Calculated properties

Task: estimate the r2SCAN result for monoclinic potassium lutetium tungstate.
Answer: field gradient Vzz (K) 0.61 ×10²¹ V/m², field gradient's asymmetry (K) 0.19, quadrupole coupling size (K) 0.892 MHz, highest NQR line (K) 0.449 MHz, field gradient Vzz (Lu) 17.3 ×10²¹ V/m² and field gradient's asymmetry (Lu) 0.03